DFT results

C4H12F6N10Si (space group P-1) | r²SCAN+rVV10 | Bader volume averaged over Si sites: 2.3 Å3 | Bader volume averaged over C sites: 4.4 Å3 | Bader volume averaged over N sites: 14.8 Å3 | Bader volume averaged over H sites: 2.5 Å3 | Bader volume averaged over F sites: 14.4 Å3
Co<sub>2</sub>IrO<sub>9</sub>Sr<sub>3</sub> (space group C2, no. 5) | r²SCAN+U | Bader volume averaged over Sr sites: 15.7 Å3 | Bader volume averaged over Co sites: 7.3 Å3 | Bader volume averaged over Ir sites: 10.2 Å3 | Bader volume averaged over O sites: 12.1 Å3
Li<sub>4</sub>P<sub>2</sub>O<sub>8</sub>·4H<sub>2</sub>O (space group P2<sub>1</sub>/c, no. 14) | r²SCAN | Bader volume averaged over Li sites: 3.1 Å3 | Bader volume averaged over H sites: 2.0 Å3 | Bader volume averaged over P sites: 2.9 Å3 | Bader volume averaged over O sites: 17.1 Å3
Ba<sub>4</sub>Cu<sub>2</sub>Si<sub>21</sub> (space group Ama2, no. 40) | r²SCAN | Bader volume averaged over Ba sites: 25.6 Å3 | Bader volume averaged over Cu sites: 16.8 Å3 | Bader volume averaged over Si sites: 19.9 Å3
CuNiY<sub>2</sub> (space group P2<sub>1</sub>/m, no. 11) | r²SCAN | Bader volume averaged over Y sites: 17.3 Å3 | Bader volume averaged over Ni sites: 24.7 Å3 | Bader volume averaged over Cu sites: 23.7 Å3
C<sub>12</sub>H<sub>16</sub>Cs<sub>2</sub>N<sub>12</sub>O<sub>16</sub>Zn (space group C2/m, no. 12) | r²SCAN+rVV10 | Bader volume averaged over Cs sites: 35.9 Å3 | Bader volume averaged over Zn sites: 9.1 Å3 | Bader volume averaged over C sites: 4.0 Å3 | Bader volume averaged over O sites: 17.5 Å3 | Bader volume averaged over N sites: 13.4 Å3 | Bader volume averaged over H sites: 2.0 Å3
Al<sub>3</sub>GaN<sub>4</sub> (space group P-43m, no. 215) | r²SCAN | Bader volume averaged over Ga sites: 9.2 Å3 | Bader volume averaged over Al sites: 3.8 Å3 | Bader volume averaged over N sites: 16.2 Å3
KO<sub>4</sub>RuTl (space group P-1, no. 2) | r²SCAN+rVV10 | Bader volume averaged over K sites: 18.1 Å3 | Bader volume averaged over Tl sites: 26.6 Å3 | Bader volume averaged over Ru sites: 11.3 Å3 | Bader volume averaged over O sites: 14.8 Å3